DFT results

tetragonal Ba2IrZnN (barium iridium zinc nitride) in P4/mmm, #123 was studied in AM05, where its wavenumber of the lowest-lying optical phonon at the Brillouin zone centre (negative if imaginary) equals 24.97 cm-1.